First-principles data

1. Cu₃ScO₃ [P-1]: r²SCAN E_f -1.6 eV atom⁻¹